* barium hafnium tin oxide (Ba$_2$HfSnO$_6$) [Fm-3m]: r²SCAN shifted to the HSE06 gap onset of direct absorption at 10 per μm 6.75 eV, direct absorption at 589 nm 0.00 per μm, efficiency of an ideal solar cell 0.5 μm thick by direct absorption 0.0 %
* cesium neptunium bromide (Cs$_2$NpBr$_6$) [Fm-3m]: r²SCAN+rVV10 shifted to the HSE06 gap onset of direct absorption at 10 per μm 4.39 eV, direct absorption at 589 nm 0.00 per μm, efficiency of an ideal solar cell 0.5 μm thick by direct absorption 0.5 %